Simulation summary

LaRh6Sb4 (P-6m2, no. 187) was studied in r2SCAN, where its field gradient Vzz (La) equals -5.64 ×10²¹ V/m², its field gradient's asymmetry (La) equals 0.00, its quadrupole coupling size (La) equals 28.1 MHz and its highest NQR line (La) equals 6.02 MHz.
Nb2FePd (P4/mmm) was studied in r2SCAN, where its field gradient Vzz (Pd) equals -1.15 ×10²¹ V/m², its field gradient's asymmetry (Pd) equals 0.00, its quadrupole coupling size (Pd) equals 18.4 MHz and its highest NQR line (Pd) equals 5.51 MHz.
Within r2SCAN, WRh2Zn (P4/mmm, no. 123) is found to have a field gradient Vzz (W) of 2.60 ×10²¹ V/m², a field gradient's asymmetry (W) of 0.00, a field gradient Vzz (Rh) of 4.14 ×10²¹ V/m², a field gradient's asymmetry (Rh) of 0.00, a field gradient Vzz (Zn) of 0.04 ×10²¹ V/m² and a field gradient's asymmetry (Zn) of 0.00.
Pt5AgAs (P4/mmm) was studied in r2SCAN, where its field gradient Vzz (Ag) equals 1.06 ×10²¹ V/m², its field gradient's asymmetry (Ag) equals 0.00, its field gradient Vzz (As) equals 1.74 ×10²¹ V/m², its field gradient's asymmetry (As) equals 0.00, its quadrupole coupling size (As) equals 13.1 MHz and its highest NQR line (As) equals 6.55 MHz.
Within r2SCAN, FeNi2Au (I4/mmm, no. 139) is found to have a field gradient Vzz (Fe) of -0.11 ×10²¹ V/m², a field gradient's asymmetry (Fe) of 0.00, a field gradient Vzz (Ni) of -2.11 ×10²¹ V/m², a field gradient's asymmetry (Ni) of 0.00, a quadrupole coupling size (Ni) of 8.27 MHz and a highest NQR line (Ni) of 4.13 MHz.
Zr4SnSbN2 (P-6m2) was studied in r2SCAN, where its field gradient Vzz (Sn) equals -27.5 ×10²¹ V/m², its field gradient's asymmetry (Sn) equals 0.00, its field gradient Vzz (Sb) equals -12.0 ×10²¹ V/m², its field gradient's asymmetry (Sb) equals 0.00, its quadrupole coupling size (Sb) equals 157 MHz and its highest NQR line (Sb) equals 47.2 MHz.
Sc4Co3Ag (P4/mmm, no. 123) was studied in r2SCAN, where its field gradient Vzz (Ag) equals -6.74 ×10²¹ V/m² and its field gradient's asymmetry (Ag) equals 0.00.
Ti2NbSi2 (P4/mbm, no. 127) was studied in r2SCAN, where its field gradient Vzz (Ti) equals -1.54 ×10²¹ V/m², its field gradient's asymmetry (Ti) equals 0.10, its quadrupole coupling size (Ti) equals 9.21 MHz, its highest NQR line (Ti) equals 1.97 MHz, its field gradient Vzz (Nb) equals 0.37 ×10²¹ V/m² and its field gradient's asymmetry (Nb) equals 0.00.
Within r2SCAN, Cu6ScO8Cl (Fm-3m, no. 225) is found to have a field gradient Vzz (Cu) of -6.21 ×10²¹ V/m², a field gradient's asymmetry (Cu) of 0.05, a quadrupole coupling size (Cu) of 33.0 MHz, a highest NQR line (Cu) of 16.5 MHz, a field gradient Vzz (Sc) of 0.63 ×10²¹ V/m² and a field gradient's asymmetry (Sc) of 0.05.
UP2S6 (P42/m, no. 84) was studied in r2SCAN+rVV10, where its field gradient Vzz (P) equals 0.94 ×10²¹ V/m² and its field gradient's asymmetry (P) equals 0.11.
LaSbO3 (P21/m) was studied in r2SCAN+rVV10, where its field gradient Vzz (La) equals 19.9 ×10²¹ V/m², its field gradient's asymmetry (La) equals 0.73, its quadrupole coupling size (La) equals 99.2 MHz, its highest NQR line (La) equals 20.0 MHz, its field gradient Vzz (Sb) equals -36.2 ×10²¹ V/m² and its field gradient's asymmetry (Sb) equals 0.06.
Within r2SCAN, Sc4NiIr3 (I4/mmm, no. 139) is found to have a field gradient Vzz (Sc) of 1.01 ×10²¹ V/m², a field gradient's asymmetry (Sc) of 0.12, a quadrupole coupling size (Sc) of 5.37 MHz and a highest NQR line (Sc) of 1.15 MHz.